Computed values

Ba2Sr2Sb2S (space group I4/mmm, tetragonal)
functional: r²SCAN+rVV10
size of the Sr NMR quadrupolar coupling CQ: 85.5 MHz
highest NQR transition frequency for Sr: 14.2 MHz
electric field gradient Vzz at Sb: -9.53 ×10²¹ V/m²
Sb-site field-gradient asymmetry parameter: 0.00
size of the Sb NMR quadrupolar coupling CQ: 125 MHz
highest NQR transition frequency for Sb: 37.5 MHz